Simulation summary

Sc₃Mn₂PdGe₃ [Amm2], (010) slab, t_film = 11.3 Å | PBEsol+DMFT (remark: not the ground state) | largest screened d-shell local moment in the paramagnetic phase: 3.422 Bohr magnetons | largest instantaneous d-electron local moment: 3.589 Bohr magnetons
Zr2Nb4FeAs2 [Amm2] | PBEsol+DMFT | largest screened d-shell local moment in the paramagnetic phase: 0.178 Bohr magnetons | largest instantaneous d-electron local moment: 1.763 Bohr magnetons | quasiparticle mass renormalization: 1.134
TiTaNbIr [F4̄3m], (001) in-plane biaxial strain of -1.5% | PBEsol+DMFT | largest screened d-shell local moment in the paramagnetic phase: 0.154 Bohr magnetons | largest instantaneous d-electron local moment: 1.722 Bohr magnetons | quasiparticle mass renormalization: 1.098
VAu₂ [P6/mmm] | PBEsol+DMFT (remark: not the ground state) | largest screened d-shell local moment in the paramagnetic phase: 1.707 Bohr magnetons | largest instantaneous d-electron local moment: 2.574 Bohr magnetons | quasiparticle mass renormalization: 2.819
AgNi₂Si [I4/mcm] | PBEsol+DMFT | largest screened d-shell local moment in the paramagnetic phase: 0.046 Bohr magnetons | largest instantaneous d-electron local moment: 0.966 Bohr magnetons | quasiparticle mass renormalization: 1.269
Y₂NiAg [Amm2] | PBEsol+DMFT | largest screened d-shell local moment in the paramagnetic phase: 0.044 Bohr magnetons | largest instantaneous d-electron local moment: 0.997 Bohr magnetons | quasiparticle mass renormalization: 1.068
Ti₂N₂O [Cmc2₁] | PBEsol+DMFT | largest screened d-shell local moment in the paramagnetic phase: 0.051 Bohr magnetons | largest instantaneous d-electron local moment: 1.326 Bohr magnetons
Nb₃Ru₄Cu [I4/mmm] | PBEsol+DMFT | largest screened d-shell local moment in the paramagnetic phase: 0.081 Bohr magnetons | largest instantaneous d-electron local moment: 1.704 Bohr magnetons | quasiparticle mass renormalization: 1.113
Zr₄Ir₄FeCoNi₂Al₄ [I4̄2m], (001) in-plane biaxial strain of +4.5% | PBEsol+DMFT | largest screened d-shell local moment in the paramagnetic phase: 0.843 Bohr magnetons | largest instantaneous d-electron local moment: 1.880 Bohr magnetons | quasiparticle mass renormalization: 1.814
TaV2N [C2/m], (001) surface, 8.4 Å film | PBEsol+DMFT | largest screened d-shell local moment in the paramagnetic phase: 1.457 Bohr magnetons | largest instantaneous d-electron local moment: 2.356 Bohr magnetons | quasiparticle mass renormalization: 2.031
ScTaMoIr [F-43m], on the lattice of TiTaMoIr | PBEsol+DMFT | largest screened d-shell local moment in the paramagnetic phase: 0.186 Bohr magnetons | largest instantaneous d-electron local moment: 1.692 Bohr magnetons | quasiparticle mass renormalization: 1.090
Cu₃AgO₄ [Pmmm] | PBEsol+DMFT | largest screened d-shell local moment in the paramagnetic phase: 0.880 Bohr magnetons | largest instantaneous d-electron local moment: 0.964 Bohr magnetons
Rh₄Co₅ [I4/mmm], (100) slab, t_film = 7.7 Å | PBEsol+DMFT | largest screened d-shell local moment in the paramagnetic phase: 1.364 Bohr magnetons | largest instantaneous d-electron local moment: 1.825 Bohr magnetons | quasiparticle mass renormalization: 2.665
A15 Mo₃Al | PBEsol+DMFT | largest screened d-shell local moment in the paramagnetic phase: 0.066 Bohr magnetons | largest instantaneous d-electron local moment: 1.755 Bohr magnetons | quasiparticle mass renormalization: 1.103
ilmenite NiTiO₃, -1.5% [0001] uniaxial strain | PBEsol+DMFT (remark: not the ground state) | largest screened d-shell local moment in the paramagnetic phase: 1.852 Bohr magnetons | largest instantaneous d-electron local moment: 1.896 Bohr magnetons
Co₆Ga₅Al [Cmmm] | PBEsol+DMFT | largest screened d-shell local moment in the paramagnetic phase: 0.205 Bohr magnetons | largest instantaneous d-electron local moment: 1.363 Bohr magnetons | quasiparticle mass renormalization: 1.473